{"formula": "NiCu5Al4", "sg": "Cm", "case": "(010) surface, 8.1 Å film", "xc": "HSE06", "calculated band-gap energy [eV]": 0.00}
{"formula": "tetragonal PtS", "xc": "r²SCAN+rVV10", "calculated band-gap energy [eV]": 0.81, "lab value": "band gap 0.64 eV (thermal gap)"}
{"formula": "intermetallic WRhNi2", "sg": "No. 139", "xc": "r²SCAN+rVV10", "calculated band-gap energy [eV]": 0.00}
{"formula": "MgCuZn", "sg": "Imma", "xc": "r2SCAN", "calculated band-gap energy [eV]": 0.00}
{"formula": "cobalt gallium germanide Co6Ga5Ge", "sg": "No. 65", "case": "(010)-oriented surface, 12.1 Å film", "xc": "PBEsol", "calculated band-gap energy [eV]": 0.00}
{"formula": "lithium neptunium sulfide Li3NpS4", "sg": "No. 13", "xc": "HSE06", "calculated band-gap energy [eV]": 0.99}
{"formula": "cadmium beryllium oxide CdBeO2", "sg": "No. 122", "xc": "GW (G0W0 from r²SCAN)", "calculated band-gap energy [eV]": 3.38}
{"formula": "CsLi2TeCl", "sg": "No. 107", "xc": "r²SCAN+rVV10", "calculated band-gap energy [eV]": 3.09}
{"formula": "In2SSeTe", "sg": "No. 11", "case": "on the lattice of Sb2SSeTe", "xc": "GW (G0W0 from r²SCAN)", "calculated band-gap energy [eV]": 0.98}
{"formula": "CrGeTe4", "sg": "No. 74", "xc": "r²SCAN+rVV10", "calculated band-gap energy [eV]": 0.00}
{"formula": "BaSrMgAsP", "sg": "No. 36", "xc": "HSE06", "calculated band-gap energy [eV]": 1.85}
{"formula": "potassium cadmium arsenide KCdAs", "sg": "No. 129", "xc": "HSE06", "calculated band-gap energy [eV]": 0.89}
{"formula": "CuSO4·5H2O", "sg": "P-1", "xc": "HSE06", "calculated band-gap energy [eV]": 4.57}
{"formula": "β-Si3N4", "case": "-2.25% uniaxial strain along [11-20]", "xc": "r²SCANh", "calculated band-gap energy [eV]": 5.64, "lab value": "unstrained Si3N4 (amorphous): band gap 5.0 eV (stoichiometric)"}
{"formula": "intermetallic CaLaAgGa", "sg": "No. 216", "xc": "r2SCAN", "calculated band-gap energy [eV]": 0.00}
{"formula": "In5PAs2Sb2", "sg": "No. 44", "xc": "SCAN0", "calculated band-gap energy [eV]": 0.93}
{"formula": "MgGeF4", "sg": "No. 38", "xc": "HISS", "calculated band-gap energy [eV]": 5.84}
{"formula": "LiCe2NiS5", "sg": "Cmc21", "xc": "HSE06", "calculated band-gap energy [eV]": 0.13}
{"formula": "Sc2VC3", "sg": "Pbam", "xc": "r2SCAN", "calculated band-gap energy [eV]": 0.00}
{"formula": "cesium lanthanum cerium sulfide Cs4La3CeS8", "sg": "No. 166", "xc": "r²SCAN+rVV10", "calculated band-gap energy [eV]": 0.75}
{"formula": "Co2Ni2AsP", "sg": "Imma", "xc": "HSE03", "calculated band-gap energy [eV]": 0.00}
{"formula": "SrHSCl", "sg": "No. 186", "xc": "MN15", "calculated band-gap energy [eV]": 6.08}
{"formula": "Al3AsSe3", "sg": "No. 8", "xc": "HSE06", "calculated band-gap energy [eV]": 1.98}
{"formula": "intermetallic Ni6In5Sn", "sg": "No. 155", "xc": "BLYP", "calculated band-gap energy [eV]": 0.00}